First-principles data

Within GGA-PBEsol, monoclinic AgBiO3 (space group No. 12) is found to have a unit-cell volume of 301.7 Å³ and a number of formula units Z of 4.
trigonal Ga3AlPAs3 (space group No. 156) was studied in r²SCAN, where its unit-cell volume equals 177.1 Å³ and its number of formula units Z equals 1.
WMo3Se8 (space group Pmm2) was studied in r²SCAN+rVV10, where its unit-cell volume equals 249.1 Å³, its number of formula units Z equals 1 and its volume per atom equals 20.76 Å³.
orthorhombic AsTaF8 (space group No. 65) was studied in PBE+D3(BJ), where its unit-cell volume (20 atoms) equals 304.1 Å³.
kieserite (MgSO4·H2O) was studied in HSE06+D3, where its unit-cell volume equals 348.5 Å³, its number of atoms in the cell equals 36 and its volume per atom equals 9.680 Å³.
orthorhombic ZrRuSi (space group No. 46) was studied in PET-MAD-S 1.6 (machine-learned potential), where its unit-cell volume (36 atoms) equals 568.6 Å³ and its volume per atom equals 15.79 Å³.
Within r²SCAN+U, Ti3O4 (space group P-1) is found to have a unit-cell volume (28 atoms) of 310.8 Å³.
Within HSE, tetragonal K2HgSnTe4 (space group No. 121) is found to have a unit-cell volume (16 atoms) of 567.0 Å³.
monoclinic GeSi2S6 (space group No. 15) was studied in r²SCAN, where its unit-cell volume (36 atoms) equals 825.1 Å³.
K2PbHgO4 (space group P2/m) was studied in r²SCAN, where its unit-cell volume equals 127.2 Å³ and its number of atoms in the cell equals 8.
tetragonal BaMgNF (space group No. 129) was studied in GGA-PBEsol, where its unit-cell volume (8 atoms) equals 132.9 Å³.
orthorhombic Fe3Rh4Pt (space group No. 51) was studied in r²SCAN, where its unit-cell volume (16 atoms) equals 216.8 Å³ and its volume per atom equals 13.55 Å³.